Simulation summary

Cu2GaAlO2(AsO4)2 in P21 was studied in r²SCAN shifted to the HSE06 gap, where its refractive index at long wavelengths equals 1.70, its electronic permittivity equals 2.89, its refractive index at 589 nm equals 1.73, its birefringence at long wavelengths equals 0.089, its birefringence at 589 nm equals 0.103 and its Abbe number equals 39.

Li2Ca in Fd-3m was studied in r²SCAN, where its bulk modulus equals 16 GPa.

Sr2P2Se6 (100) in P21/c was studied in r²SCAN, where its surface ionization energy equals 5.67 eV.

Li2TiCrSe4 in P2/m was studied in PBEsol+DMFT, where its largest lasting moment of a d shell in the paramagnet equals 3.510 μB and its largest instantaneous moment of a d shell equals 3.690 μB.

Sb3Se4 (20-1) in C2/m (terminated by Sb over Se) was studied in r²SCAN+rVV10, where its work function equals 4.49 eV.

Within r²SCAN, 193Ir Mössbauer spectroscopy of Mg2IrZn in Cmcm is found to have an isomer shift against Ir metal (Ir) of 0.18 mm/s.

Ba vacancy in Ba4Hf3O10 in I4/mmm (site 4e at 0 0 0.3, in the growth that favours it most) was studied in r²SCAN with HSE06 band edges (remark: further charges may be stable), where its formation energy with Fermi level at valence band top (charge +2) equals 4.24 eV, its formation energy with Fermi level at valence band top (charge 0) equals 4.73 eV, its formation energy with Fermi level at valence band top (charge -1) equals 4.77 eV and its formation energy with Fermi level at valence band top (charge -2) equals 5.63 eV.

Within r²SCAN+rVV10, the Sr-terminated SrZrO3(101) (orthorhombic perovskite type)/In(101) interface (remark: this method failed a lab check: a work of adhesion's change between two substrates) is found to have a work of separation of 0.77 J/m² and a work of adhesion (at most twice the metal's surface energy) of 0.77 J/m².

GaP3N6 in Pna21 was studied in r²SCAN+rVV10, where its volume equals 11.0 Å³ per atom.

Pr3CCl5 in C2/c was studied in r²SCAN+rVV10, where its shear modulus equals 16.7 GPa, its Young's modulus equals 43.8 GPa, its Poisson ratio equals 0.31, its density equals 4.32 g/cm³, its hydrostatic bulk modulus equals 38.8 GPa and its universal anisotropy index equals 1.3.

In2Ga4O9 in P-1 was studied in G0W0@r²SCAN (with r²SCAN's spin-orbit coupling added), where its calculated least direct gap by G0W0 with spin-orbit coupling equals 4.25 eV and its calculated excess of the least direct gap over the band gap by G0W0 with spin-orbit coupling equals 0.06 eV.

Mn5Se8 in F-43m was studied in r²SCAN, where its nearest neighbours (Mn–Se) equals 2.47 Å.

Within r²SCAN, Ni3Pd2AuSe8 in R3m is found to have a field gradient Vzz (Ni) of -1.14 ×10²¹ V/m², a field gradient's asymmetry (Ni) of 0.47, a quadrupole coupling size (Ni) of 4.48 MHz and a highest NQR line (Ni) of 2.32 MHz.

HfAu2 in I4/mmm was studied in r²SCAN, where its states at Fermi level with spin-orbit coupling equals 0.38 per eV per atom.

Within r²SCAN+rVV10, NiPd2Se6 in C2/m is found to have an exfoliation energy of 22.2 meV/Å², an exfoliation energy of 84 meV/atom, an exfoliation energy from a better stacking of 29.3 meV/Å² and a layer ionisation energy of 5.50 eV.

Within r²SCAN, CaY2Au4Al in R-3m is found to have a resistivity times mean free path along worst axis of 20.4 ×10⁻¹⁶ Ω m².